Zr5Ge3 (P63/mcm, #193) by r²SCAN+rVV10 -> total magnetic moment 0.00 μB/formula unit
Rh4Ge3As (Pm, #6) by r2SCAN -> total magnetic moment 0.00 μB/formula unit